LDA predicts that cubic spinel Ga2O4Zn (remark: doubtful: it includes the strain energy of another functional's geometry) has a formation energy from the elements of -2.12 eV per atom.